Calculated properties

Formula, Space group, Theory, Remark, Result
wurtzite cadmium selenide, -, r2SCAN+rVV10, -, cell volume 113.7 Å³; number of formula units Z 2
B2 YZn, Pm-3m, r²SCAN, -, cell volume (Z = 1) 45.23 Å³
PtCd, P4/mmm, OFR2, -, cell volume 33.64 Å³; number of formula units Z 1
TiReSe4, P-6m2, PBE+D3(BJ), -, cell volume 121.4 Å³; number of formula units Z 1
La2Pt4P3, I-4m2, r²SCAN, -, cell volume 340.0 Å³; number of formula units Z 2
Al4N3As, Cm, SOGGA11, -, cell volume 206.7 Å³; number of atoms in the cell 16
LuAg2, I4/mmm, GGA-PBE, -, cell volume 124.4 Å³; number of formula units Z 2; volume per atom 20.73 Å³
SrAl4O7 (strontium dialuminate), C2/c, r²SCAN, -, cell volume (48 atoms) 628.3 Å³; volume per atom 13.09 Å³
Ba3CaAg4Se2Te2F4, I4mm, r²SCAN, -, cell volume (32 atoms) 731.3 Å³
CaSrSb, I4/mmm, GGA-PBEsol, -, cell volume 399.1 Å³; number of formula units Z 4
Cs2InCrI6, Fm-3m, MACE-MPA-0 (machine-learned potential), not the ground state, cell volume (Z = 4) 1780 Å³
W3Ni, Pm-3n, GGA-PBEsol, -, cell volume (8 atoms) 115.6 Å³; volume per atom 14.44 Å³